triclinic Sr3Ca3Ru4O14 in P1; DFT (r2SCAN); shear modulus 65.5 GPa; Young's modulus 173 GPa; Poisson ratio 0.32; density 5.55 g/cm³; hydrostatic bulk modulus 161 GPa; universal anisotropy index 0.42
orthorhombic magnesium metaborate in Pbcn; DFT (r2SCAN); calculated least direct gap 6.20 eV
CrVO4-type thallic phosphate, p-type carriers; r2SCAN with spin–orbit coupling; highest power factor over relaxation time (with a coefficient of at least 100 microvolt per K, 300 K) 12 ×10¹⁰ W/(m K² s)
ScGaO2 in R-3m; DFT (r2SCAN); shear modulus 75 GPa; Young's modulus 188 GPa
monoclinic ScAs3O9 in Cc, temperature: 300 K; DFT (r2SCAN); cubic forces at classical thermal displacements percent of harmonic 16; four phonon percent of heat carrying phonons scattering 30; tunnelling percent of conductivity 25
Y2AuIn in Fm-3m; DFT (r2SCAN); unscreened plasma energy of free electrons 3.93 eV; lowest plasmon 11.79 eV; sunlight absorbed by an opaque piece 47 %; daylight through a 10 nm film 29 %; mean interband ε2 from 800 to 2500 nm 23
GeSiTeSe glass (atomic ratio Ge:Si:Te:Se = 21:9:24.5:45.5); a learned potential; density 4.254 g/cm³; number density 30.148 atoms/nm³; mean coordination 2.621
orthorhombic PdZn2Al6 in Immm; DFT (r2SCAN); elastic constant (C44) 68.3 GPa; elastic constant (C55) 34.7 GPa; elastic constant (C66) 66.8 GPa
triclinic Sc2AsPSe8 in P1; vdW-DF-cx; formation energy -0.64 eV per atom
rhombohedral ordered SrS0.5Se0.5 in R3m; TASK; calculated smallest direct gap 4.329 eV
Gd2Ti2O7 in Cmc21; DFT (r2SCAN); magnetisation 0.62 T
monoclinic Sr6SeTe5 in C2/m, Cl_Te (site 1 of 3), site fraction 1/15; r2SCAN+D3(BJ); calculated widest gap near the Fermi level 2.179 eV; calculated gap between filled and empty levels 0.000 eV
rhombohedral Al4B3N3As4 in R3m; DFT-PBEsol; volume 13.0 Å³ per atom
MnThI6 in P-31m; r2SCAN with spin–orbit coupling; magnetic anisotropy constant 0.013 MJ/m³; magnetic anisotropy energy 0.028 meV per magnetic atom
tetragonal ZrTaRh2 in P4/mmm; RPA@PBEsol (remark: doubtful: it includes the strain energy of another functional's geometry); formation energy -0.57 eV per atom
tetragonal LuOs2Si2 in I4/mmm; DFT-PBEsol; bulk modulus 193 GPa
tetragonal LaCo2B2 in I4/mmm; DFT-PBEsol; density of states within about 0.2 eV of the Fermi level 0.437 states/eV per atom
MgMnRh2 in P4/mmm; DFT (r2SCAN); volume 14.2 Å³ per atom
rhombohedral Rb4EuI6 in R-3c; r2SCAN+rVV10; net magnetic moment 0.64 μB per atom
1L ZrS2 contacted by Zr(10-10); r2SCAN+rVV10 (remark: the sheet didn't stay whole); unrelaxed work of separation 3.36 J/m²; spacing 1.46 Å; work function of the contact 3.94 eV; change of vacuum level on adding the sheet 1.34 eV
rhombohedral CaY2ZrO6 in R3; DFT (r2SCAN); highest polar longitudinal frequency 658 cm-1
rhombohedral NbW2C2 in R-3m; hybrid DFT (HSE06); lowest optical phonon at the zone centre (negative if imaginary) 91.77 cm⁻¹
orthorhombic rubidium thiocyanate in Pnma; hybrid DFT (HSE06); calculated least direct gap 5.25 eV; calculated band gap with spin-orbit coupling 5.19 eV
KN2O2SF5 in P21/m, Cl substituting for O (2-fold site), 1 in 8; OFR2; net spin moment of the cell 1 μB; largest spin moment on one atom 0.261 μB
tetragonal ScGa2 in I41/amd; DFT (r2SCAN); mean Bader charge (Sc) 1.40 e; mean Bader charge (Ga) -0.70 e
SrAu2Al2 in P4/nmm; DFT (r2SCAN); mean phonon frequency (Sr) 111 cm-1; mean phonon frequency (Au) 75 cm-1; mean phonon frequency (Al) 236 cm-1
vanadium(IV) oxide(M1) in P21/c, oxygen 1s core state; hybrid DFT (HSE06); binding energy from the valence band top 527.14 eV
cubic TaN(100) on top of cubic InSb(100); r2SCAN+rVV10 (remark: this method failed a lab check: work of separation); work of separation 1.11 J/m²
triclinic InPSe2S2 in P1; r2SCAN+rVV10; elastic constant (C45) -0.1 GPa; elastic constant (C46) -1.3 GPa; elastic constant (C56) 2.0 GPa
tetragonal SrZnSn3 in I4mm; DFT (r2SCAN); lowest optical phonon at the zone centre (negative if imaginary) 45.75 cm⁻¹
hexagonal zirconium(II) oxide in P-62m, conduction electrons; r2SCAN with spin–orbit coupling (remark: The undoped crystal's own electrons and holes change the coefficient by 10 μV/K or more up to 10²⁰ per cm³ at 300 K, up to 10²⁰ at 600 K and up to 10²⁰ at 900 K, and the second set's often at heavier doping and lower temperature too. Those values, of which some even have their sign reversed, hang on the overlap, and on giving electrons and holes the same relaxation time. r2SCAN can close a real gap. HSE06 gives these bands no gap); highest power factor over relaxation time (300 K) 8.7 ×10¹⁰ W/(m K² s); highest power factor over relaxation time (600 K) 19 ×10¹⁰ W/(m K² s); highest power factor over relaxation time (900 K) 26 ×10¹⁰ W/(m K² s)
BaAgSb, slab model of the (100) surface, around 7 Å in thickness, indices relative to the ordered structure's axes, outermost Ag exchanged for Cu; DFT-PBEsol; mean distance to the nearest neighbour 2.896 Å; height between the outermost atoms 5.086 Å; distance from a replaced site to the nearest atom of the rest of the film 2.567 Å